LaPtAl4Ge2 in R-3m, no. 166 by r2SCAN meta-GGA → ε′(633 nm) 7.1, imaginary dielectric function ε2(633 nm) 25
As2Te0.333Se2.667 in C2/m, random alloy by HSE06 hybrid DFT → calculated Eg (with SOC) 0.98 eV, calculated minimum direct energy gap 1.08 eV, calculated Eg bowing factor 0.39 eV
CSe2 in P-3m1 by SG4 (remark: doubtful: it includes the strain energy of another functional's geometry) → E − E(P42/mnm) 465.8 meV/atom
Sc12PdIn3 in P4/mmm, no. 123 by r2SCAN meta-GGA → indium 5p occupation number per atom 2.9, occupied In 5p band centre relative to EF -1.86 eV
Ca2In3Sn4 in C2/m, no. 12 by r2SCAN meta-GGA → imaginary part of the interband dielectric function at 3 eV 10, imaginary part of the interband dielectric function at 5 eV 3.9
Ba3SiS5 in I4/mcm, no. 140, p-type transport by HSE06+SOC → Seebeck coefficient at 600 K and a carrier concentration of 1e+18 cm⁻³ 607 uV/K, Seebeck coefficient at 600 K and a carrier concentration of 1e+19 cm⁻³ 412 uV/K, Seebeck coefficient at 600 K and a carrier concentration of 1e+20 cm⁻³ 233 uV/K, Seebeck coefficient at 600 K and a carrier concentration of 1e+21 cm⁻³ 99 uV/K
Sr2BiSbO6 in R-3, no. 148 by N12 → average electron effective mass 0.48 m0
Tl2MgVF6 in Fm-3m, no. 225 by r2SCAN+U → nearest-neighbour bond length d(Mg–F) 2.02 Å, nearest-neighbour bond length d(V–F) 2.12 Å, nearest-neighbour bond length d(Tl–F) 2.92 Å
LiGeNbO5 in Pnma, no. 62 by r2SCAN+rVV10 → bulk elastic modulus 109 GPa
TlCuSbSe3 in P21/m by r2SCAN+rVV10 → electronic density of states at the Fermi level N(EF) 0.40 per eV per atom
Sr6Te3SeS2 in C2/m, no. 12 by r2SCAN+rVV10 → average volume of strontium atoms by Bader partitioning 19.9 Å³, average volume of tellurium atoms by Bader partitioning 50.0 Å³, average volume of selenium atoms by Bader partitioning 42.3 Å³, average volume of sulfur atoms by Bader partitioning 38.6 Å³
CuSiO3·H2O in R-3 by r2SCAN meta-GGA → bulk elastic modulus 100 GPa
Th2S5 in Pbcn, no. 60, point defect V(S), position 8d, fractional coordinates 0.1, 0.4, 0.15, growth limit with the lowest E_form for this defect by r2SCAN with HSE06 band edges (remark: further charges may be stable) → charge-state +2 formation energy (EF at the VB maximum) 0.00 eV, charge-state +1 formation energy (EF at the VB maximum) 0.56 eV, charge-state 0 formation energy (EF at the VB maximum) 0.60 eV
MgInF5 in C2/c, no. 15, p-type transport by HSE06+SOC (remark: The holes are so heavy that they may hop rather than move in bands, which the calculation assumes) → largest ratio of power factor to scattering time at 300 K 13 ×10¹⁰ W/(m K² s), largest ratio of power factor to scattering time at 600 K 16 ×10¹⁰ W/(m K² s), largest ratio of power factor to scattering time at 900 K 15 ×10¹⁰ W/(m K² s)
ScSbO4 in Cmmm, no. 65 by HSE06 hybrid DFT → calculated energy gap 3.4 eV
C10H10BCl2F4Mo in Pmmn, no. 59 by HSE06 hybrid DFT → magnitude of the largest Mo magnetic moment within atomic spheres 0.68 μ_B
Mg30CoSnO32 in P4/mmm, no. 123 by r2SCAN+U → average volume of magnesium atoms by Bader partitioning 4.5 Å³, average volume of cobalt atoms by Bader partitioning 8.8 Å³, average volume of tin atoms by Bader partitioning 14.7 Å³, average volume of oxygen atoms by Bader partitioning 14.2 Å³
monolayer arsenene on TiS2 by r2SCAN+rVV10 with HSE06 band edges (remark: this method failed a lab check: a barrier's change between two contacts, against spectra) → barrier height ΦBn 1.96 eV, barrier height ΦBp 0.141 eV
Rh3Zn in P4/mmm, no. 123, in the Cu3Zn lattice by HSE06 hybrid DFT → mean density of states in a window of roughly ±0.2 eV centred on EF 0.601 states/eV per atom, mean Fermi velocity ⟨vF⟩ 5.009 10⁵ m/s
VW3 in I4/mmm, no. 139 by r2SCAN meta-GGA → unit-cell edge length a 4.415 Å, lattice parameter c 6.248 Å, D_calc 16.43 g/cm^3, mean nearest-neighbour (NN) spacing 2.704 Å, average distance from W to its 8 nearest neighbors 2.704 Å
Hf3Ru2Cu in P4/mmm, no. 123 by SOGGA → formation energy per atom -0.5 eV per atom
LaRu2(111) (Fd-3m) grown on antimony telluride (0001) (R-3m) by r2SCAN+rVV10 (remark: this method failed a lab check: work of separation) → ideal work of separation 2.30 J m-2
Mn3CoRu2As3 in Amm2 by r2SCAN meta-GGA → manganese 3d density of states at the Fermi energy per eV per manganese atom 0.36, cobalt 3d density of states at the Fermi energy per eV per cobalt atom 0.66, ruthenium 4d density of states at the Fermi energy per eV per ruthenium atom 0.50, arsenic 4s density of states at the Fermi energy per eV per arsenic atom 0.021, arsenic 4p density of states at the Fermi energy per eV per arsenic atom 0.14
D8₈ Mn5Si3 by r2SCAN meta-GGA → bulk elastic modulus 147 GPa
Ta5W in C2/m, no. 12 by r2SCAN meta-GGA → mean density of states in a window of roughly ±0.4 eV centred on EF 1.089 states/eV per atom
YBi2NiO6 in R3, no. 146 by r2SCAN+U → average volume of yttrium atoms by Bader partitioning 12.5 Å³, average volume of bismuth atoms by Bader partitioning 17.6 Å³, average volume of nickel atoms by Bader partitioning 9.4 Å³, average volume of oxygen atoms by Bader partitioning 13.7 Å³
NaRbKAs in F-43m, no. 216 by DFT (PBEsol) → formation energy per atom -0.2 eV per atom
SrMgNi4 in F-43m, no. 216 by r2SCAN meta-GGA → Curie temperature TC 209 K, T_ord (mean field) 250 K, Weiss temperature θW 250 K, magnon bandwidth 498 meV
tantala (Ta2O5) in Cm, no. 8 by r2SCAN meta-GGA → stiffness coefficient c11 298 GPa, stiffness coefficient c12 106 GPa, stiffness coefficient c13 82.1 GPa, stiffness coefficient c22 255 GPa, stiffness coefficient c23 66.3 GPa, stiffness coefficient c33 290 GPa
ordered InAl0.75Ga0.25O3 in P-1, no. 2 by HSE06 hybrid DFT → lowest Γ-point phonon frequency excluding acoustic modes (imaginary reported as negative) 91.95 cm⁻¹
In2Al2PN3 in P3m1, no. 156 by r2SCAN meta-GGA → formation energy per atom -0.5 eV per atom
LaCoC2 in Cc, no. 9 by r2SCAN meta-GGA → plasma energy ħω_p 0.41 eV, r.m.s. Fermi speed 1.22 ×10⁵ m/s, ρ0λ product 378 ×10⁻¹⁶ Ω m², smallest principal plasma frequency 0.29 eV, maximum plasma energy ħω_p 0.51 eV, figure of merit ρλ along the optimal transport axis 256 ×10⁻¹⁶ Ω m²